{"compound": "VNi15Sn4", "space_group": "P4/mmm", "method": "r2SCAN", "volume-normalized absorption cross section of a small nanosphere in water (400–700 nm) [μm²/μm³]": 17, "volume-normalized absorption cross section of a small nanosphere in water (700–1350 nm) [μm²/μm³]": 2.7}
{"compound": "EuBN2", "space_group": "R-3c", "method": "r2SCAN", "volume-normalized absorption cross section of a small nanosphere in water (400–700 nm) [μm²/μm³]": 9.4, "volume-normalized absorption cross section of a small nanosphere in water (700–1350 nm) [μm²/μm³]": 13}
{"compound": "Sr5Au4Sn", "space_group": "P4/mmm", "method": "r2SCAN", "volume-normalized absorption cross section of a small nanosphere in water (400–700 nm) [μm²/μm³]": 37, "volume-normalized absorption cross section of a small nanosphere in water (700–1350 nm) [μm²/μm³]": 6.9}
{"compound": "Mg5Zn", "space_group": "P4/mmm", "method": "r2SCAN", "volume-normalized absorption cross section of a small nanosphere in water (400–700 nm) [μm²/μm³]": 4.5, "volume-normalized absorption cross section of a small nanosphere in water (700–1350 nm) [μm²/μm³]": 1.1}